Calculated properties

TeS<sub>2</sub> in C2 | r²SCAN and r²SCAN+rVV10 | highest polar LO phonon frequency: 413 cm-1
LiLa<sub>2</sub>CuO<sub>2</sub>S<sub>2</sub> in P-4m2 | r²SCAN+D4 | lowest optical-branch frequency at the BZ center (negative for an imaginary mode): 73.05 cm-1 | average electronic part of the relative permittivity: 5.792 | orientationally averaged refractive index in the long-wavelength limit: 2.407 | birefringence n<sub>∥</sub> − n<sub>⊥</sub> relative to the optic axis: -0.114
Ir<sub>4</sub>PtGa<sub>5</sub> in P4/mmm | r²SCAN | CIELAB lightness: 76 | color coordinate a*: 2 | colour coordinate b*: 8 | metric chroma C*<sub>ab</sub>: 9
Rb<sub>2</sub>YScTe<sub>4</sub> in P2/m, substitutional zirconium on the yttrium site (Zr<sub>Y</sub>) | HSE06 | (0/+) charge transition level above the VBM: 1.22 eV | (0/+) charge transition level below the CBM: 0.54 eV
Zr<sub>4</sub>Co<sub>3</sub>Rh in Pm, (100) surface plane, outermost layer ZrCo, subsurface Co | r²SCAN | work function φ: 3.82 eV
calcite-type GaBO<sub>3</sub>, CB electrons | r²SCAN+SOC | 900 K Seebeck coefficient when doped to 1e+18 carriers per cubic centimeter: -585 μV/K | 900 K Seebeck coefficient when doped to 1e+19 carriers per cubic centimeter: -387 μV/K | 900 K Seebeck coefficient when doped to 1e+20 carriers per cubic centimeter: -199 μV/K | 900 K Seebeck coefficient when doped to 1e+21 carriers per cubic centimeter: -62 μV/K
BaAgInSe<sub>3</sub> in P2<sub>1</sub>/m | r²SCAN+SOC (remark: The undoped crystal's own electrons and holes change the coefficient by 10 μV/K or more up to 10¹⁸ per cm³ at 900 K, and the second set's often at heavier doping and lower temperature too. Those values hang on the gap, and on giving electrons and holes the same relaxation time. r2SCAN usually makes a gap too narrow. HSE06 gives these bands a gap of 1.30 eV) | intrinsic Seebeck coefficient at 600 K with DOS scattering: -760 μV/K | intrinsic Seebeck coefficient at 900 K with DOS scattering: -502 μV/K
FeVP<sub>2</sub>O<sub>8</sub>F<sub>2</sub> in P-1 | GAM | formation energy from the elements: -1.97 eV per atom
TaNi4Al3 in R-3m | r²SCAN | number of electrons in occupied 5d states per Ta atom: 4.1 | mean energy of the filled tantalum 5d states measured from the Fermi level: -3.39 eV | number of electrons in occupied 3d states per Ni atom: 8.9 | mean energy of the filled nickel 3d states measured from the Fermi level: -2.52 eV | number of electrons in occupied 3p states per Al atom: 2.5 | mean energy of the filled aluminum 3p states measured from the Fermi level: -4.32 eV
AgGa4P3Se2 in R-3m | r²SCAN+rVV10 | atomic volume: 21.1 Å³/atom
KCaPSe<sub>4</sub> in P2<sub>1</sub>/m | r²SCAN+rVV10 shifted to the HSE06 gap | theoretical absorption edge offset above E<sub>g</sub>: 0.45 eV | direct optical absorption onset E<sub>onset</sub> at 10 μm⁻¹: 3.50 eV | coefficient of direct absorption for 589 nm light: 0.00 per μm | maximum theoretical PV efficiency for a 0.5-micrometer-thick absorber (direct absorption only): 5.4 %
Hf3GeAs2 in Immm | r²SCAN | shear modulus μ: 72.9 GPa | Young's modulus: 184 GPa | Poisson ratio: 0.26 | mass density: 10.6 g cm⁻³ | bulk modulus B: 130 GPa | universal anisotropic index: 1.5
Ba<sub>2</sub>InBi<sub>5</sub> in I4mm, -1.2% uniaxial strain along [110] | GGA-PBEsol | D(E) averaged from about 0.2 eV below to about 0.2 eV above E<sub>F</sub>: 0.589 states/eV per atom | total energy per atom referenced to zero strain: 0.441 meV per atom | σ<sub>uniaxial</sub> (tensile > 0): -0.372 GPa
LaRhSn<sub>2</sub> in Cmcm, (001) surface plane, outermost layer LaRhSn<sub>2</sub>, subsurface LaRhSn<sub>2</sub> | r²SCAN | average surface stress (f<sub>xx</sub> + f<sub>yy</sub>)/2 (positive in tension): 1.8 N/m
K3Nd2SmSe6 in No. 12 | r²SCAN+rVV10 | DOS effective mass m<sub>d</sub>* of the conduction band: 1.3 m_0 | effective density of states in the conduction band at 300 K: 3.8e+19 cm^-3 | E<sub>CB2</sub> − E<sub>CB1</sub>: 0.36 eV | hole effective mass: 0.73 m_0 | valence band DOS mass: 1.4 m_0 | valence-band effective DOS at 300 K: 4.1e+19 cm^-3
PbAc<sub>3</sub>Te<sub>2</sub> in Immm | r²SCAN+rVV10 | NN Pb–Ac separation: 3.33 Å | NN Ac–Te separation: 3.37 Å